DFT results

| Compound | Space group | Functional | Superconducting temperature at other mu star (0.10) [K] | Superconducting temperature at other mu star (0.16) [K] |
|---|---|---|---|---|
| HfAsS | Immm, no. 71 | r2SCAN | 0.00 | 0.00 |
| AlTi2C | R-3m, no. 166 | r2SCAN | 0.00 | 0.00 |
| Nb3MgS6 | P6322, no. 182 | r2SCAN | 1.7 | 0.36 |
| Mo2WV2 | R-3m, no. 166 | r2SCAN | 0.00 | 0.00 |
| A15 Mo3Pt | Pm-3n | PBEsol with spin–orbit coupling | 11 | 7.3 |
| Al16Pd7Zr6 | Fm-3m, no. 225 | r2SCAN | 0.15 | 0.00 |
| Pd3Sr2P3 | Immm, no. 71 | r2SCAN | 0.47 | 0.00 |
| In5Sr3 | Cmcm, no. 63 | r2SCAN | 0.00 | 0.00 |
| PaAs | Fm-3m | PBEsol with spin–orbit coupling | 0.00 | 0.00 |
| TiW7 | P4/mmm | r2SCAN | 0.00 | 0.00 |